DFT results

With DFT (r2SCAN), we obtain for C15 Rh2Y a shear modulus of 65.9 GPa, a Young's modulus of 175 GPa, a Poisson ratio of 0.33, a density of 9.28 g/cm³, a hydrostatic bulk modulus of 167 GPa and a universal anisotropy index of 0.36.
Calculations on InLa2O7Sb (No. 74) with DFT (r2SCAN) yield a shear modulus of 78.7 GPa, a Young's modulus of 203 GPa, a Poisson ratio of 0.29, a density of 6.68 g/cm³, a hydrostatic bulk modulus of 164 GPa and a universal anisotropy index of 0.04.
With DFT (r2SCAN), we obtain for RhRuZnZr (No. 47) a shear modulus of 77.5 GPa, a Young's modulus of 205 GPa, a Poisson ratio of 0.32, a density of 9.85 g/cm³, a hydrostatic bulk modulus of 192 GPa and a universal anisotropy index of 0.33.
Calculations on silicon sesquitelluride (Si2Te3) (No. 162) with r2SCAN+rVV10 yield a shear modulus of 10 GPa and a Young's modulus of 24 GPa.
With DFT (r2SCAN), we obtain for Ba3CrN3 (P63/m) a shear modulus of 20.9 GPa, a Young's modulus of 52.2 GPa, a Poisson ratio of 0.25, a density of 5.12 g/cm³, a hydrostatic bulk modulus of 28.4 GPa and a universal anisotropy index of 0.87.
Calculations on Pd2Sn (Pnma) with DFT (r2SCAN) yield a shear modulus of 22 GPa and a Young's modulus of 63 GPa.
With r2SCAN+U, we obtain for BaMo(AsO4)2 (P-3) a shear modulus of 27.5 GPa, a Young's modulus of 69.3 GPa, a Poisson ratio of 0.26, a density of 4.86 g/cm³, a hydrostatic bulk modulus of 48.0 GPa and a universal anisotropy index of 0.32.
With r2SCAN+rVV10, we obtain for AgCuGa2Te2Se2 (C2) a shear modulus of 22.3 GPa, a Young's modulus of 59.3 GPa, a Poisson ratio of 0.33, a density of 5.86 g/cm³, a hydrostatic bulk modulus of 58.9 GPa and a universal anisotropy index of 0.75.
With r2SCAN+D4, we obtain for Cl2Ge2Se (No. 160) a shear modulus of 10 GPa and a Young's modulus of 26 GPa.
Calculations on AlBaSn (No. 194) with DFT (r2SCAN) yield a shear modulus of 29.9 GPa, a Young's modulus of 71.9 GPa, a Poisson ratio of 0.20, a density of 4.81 g/cm³, a hydrostatic bulk modulus of 38.3 GPa and a universal anisotropy index of 0.35.
With DFT (r2SCAN), we obtain for NiPd2Sn4 (No. 166) a shear modulus of 38.4 GPa, a Young's modulus of 103 GPa, a Poisson ratio of 0.34, a density of 8.76 g/cm³, a hydrostatic bulk modulus of 106 GPa and a universal anisotropy index of 0.65.
With DFT (PBEsol), we obtain for GeHf2Ni9 (No. 123) a shear modulus of 99 GPa and a Young's modulus of 255 GPa.
With DFT (r2SCAN), we obtain for Ga3Ti7 (No. 12) a shear modulus of 50.9 GPa, a Young's modulus of 132 GPa, a Poisson ratio of 0.30, a density of 5.54 g/cm³, a hydrostatic bulk modulus of 110 GPa and a universal anisotropy index of 2.3.
With DFT (r2SCAN), we obtain for Al6CoNi5 (No. 65) a shear modulus of 92.5 GPa, a Young's modulus of 236 GPa, a Poisson ratio of 0.27, a density of 6.06 g/cm³, a hydrostatic bulk modulus of 174 GPa and a universal anisotropy index of 1.3.
Calculations on Ti9ZnAl2 (P4/mmm) with DFT (r2SCAN) yield a shear modulus of 64.7 GPa, a Young's modulus of 162 GPa, a Poisson ratio of 0.25, a density of 4.63 g/cm³, a hydrostatic bulk modulus of 109 GPa and a universal anisotropy index of 0.73.
Calculations on MgNZr2 (No. 160) with DFT (r2SCAN) yield a shear modulus of 61.5 GPa, a Young's modulus of 154 GPa, a Poisson ratio of 0.25, a density of 5.05 g/cm³, a hydrostatic bulk modulus of 104 GPa and a universal anisotropy index of 0.38.
Calculations on Ir3RuZn12 (No. 187) with DFT (r2SCAN) yield a shear modulus of 50 GPa and a Young's modulus of 135 GPa.
With r2SCAN+U, we obtain for distorted trirutile CrO6Ta2 a shear modulus of 83 GPa and a Young's modulus of 213 GPa.
With DFT (r2SCAN), we obtain for MgPd8 (No. 139) a shear modulus of 52.6 GPa, a Young's modulus of 143 GPa, a Poisson ratio of 0.36, a density of 10.8 g/cm³, a hydrostatic bulk modulus of 168 GPa and a universal anisotropy index of 1.4.
With DFT (r2SCAN), we obtain for Au4Mg2Pt (No. 139) a shear modulus of 45.7 GPa, a Young's modulus of 122 GPa, a Poisson ratio of 0.34, a density of 13.5 g/cm³, a hydrostatic bulk modulus of 124 GPa and a universal anisotropy index of 0.60.
With r2SCAN+U, we obtain for zinc manganese oxide (ZnMn2O4) (No. 141) a shear modulus of 64 GPa and a Young's modulus of 169 GPa.
With DFT (r2SCAN), we obtain for YZrCu4 (P4/mmm) a shear modulus of 40.2 GPa, a Young's modulus of 107 GPa, a Poisson ratio of 0.34, a density of 7.38 g/cm³, a hydrostatic bulk modulus of 109 GPa and a universal anisotropy index of 1.2.
Calculations on CIPS (copper indium phosphorus sulfide) (No. 9) with r2SCAN+rVV10 yield a shear modulus of 20.8 GPa, a Young's modulus of 51.8 GPa, a Poisson ratio of 0.25, a density of 3.41 g/cm³, a hydrostatic bulk modulus of 27.3 GPa and a universal anisotropy index of 4.1.
Calculations on ErGeNi (No. 62) with DFT (r2SCAN) yield a shear modulus of 66.9 GPa, a Young's modulus of 169 GPa, a Poisson ratio of 0.26, a density of 9.68 g/cm³, a hydrostatic bulk modulus of 119 GPa and a universal anisotropy index of 0.19.
Calculations on Sc2CrFeSi2C (Cm) with DFT (r2SCAN) yield a shear modulus of 79.4 GPa, a Young's modulus of 200 GPa, a Poisson ratio of 0.26, a density of 4.45 g/cm³, a hydrostatic bulk modulus of 138 GPa and a universal anisotropy index of 0.67.
Calculations on CrGaNb6 (No. 200) with DFT (r2SCAN) yield a shear modulus of 84.8 GPa, a Young's modulus of 218 GPa, a Poisson ratio of 0.28, a density of 8.22 g/cm³, a hydrostatic bulk modulus of 168 GPa and a universal anisotropy index of 0.23.
Calculations on Mg4O5V (No. 87) with DFT (r2SCAN) yield a shear modulus of 128 GPa and a Young's modulus of 308 GPa.
With DFT (r2SCAN), we obtain for RbBa3Ca12Nb16O48 (Pmmm) a shear modulus of 88 GPa and a Young's modulus of 227 GPa.
In experiments on AlCu3 (bcc, Im-3m), the Young's modulus is 81.4 GPa (polycrystal, 873 K). With DFT (r2SCAN), we obtain for AlCu3 (No. 194) a shear modulus of 55 GPa and a Young's modulus of 147 GPa.
Calculations on K2O2Pt (No. 71) with DFT (r2SCAN) yield a shear modulus of 20 GPa and a Young's modulus of 55 GPa.
With DFT (r2SCAN), we obtain for Ag3CoTi8 (No. 123) a shear modulus of 58.2 GPa, a Young's modulus of 151 GPa, a Poisson ratio of 0.30, a density of 6.45 g/cm³, a hydrostatic bulk modulus of 125 GPa and a universal anisotropy index of 1.2.
With DFT (r2SCAN), we obtain for C3Nb2V2 (No. 12) a shear modulus of 145 GPa, a Young's modulus of 361 GPa, a Poisson ratio of 0.24, a density of 6.73 g/cm³, a hydrostatic bulk modulus of 235 GPa and a universal anisotropy index of 0.59.